Calculated properties

Formula & Space group & Functional & Heat capacity at constant pressure at 300 K by r2SCAN [J/(mol K)] \\
\hline
Sc$_4$Ir$_7$Ge$_6$ & #229 & r²SCAN, quasi-harmonic to first order, at constant pressure, with the electrons' part, if any & 410 \\
Co$_{13}$Ni$_{16}$ & #217 & r²SCAN, quasi-harmonic to first order, at constant pressure, with the electrons' part, if any & 696 \\
WPt$_2$ & #71 & r²SCAN, quasi-harmonic to first order, at constant pressure, with the electrons' part, if any & 74.7 \\
KLi$_3$TiO$_4$ & #2 & r²SCAN, quasi-harmonic to first order, at constant pressure, with the electrons' part, if any & 174.6 \\
MgHf3N & Cmcm & r²SCAN, quasi-harmonic to first order, at constant pressure, with the electrons' part, if any & 113.5 \\
Fe3Ni2 & P4/mmm & r²SCAN, quasi-harmonic to first order, at constant pressure, with the electrons' part, if any & 119.5 \\
sigma-phase Nb$_2$Pt & - & r²SCAN, quasi-harmonic to first order, at constant pressure, with the electrons' part, if any & 74.1 \\
Al$_2$GeTe & #122 & r²SCAN+rVV10, quasi-harmonic to first order, at constant pressure, with the electrons' part, if any & 90.8 \\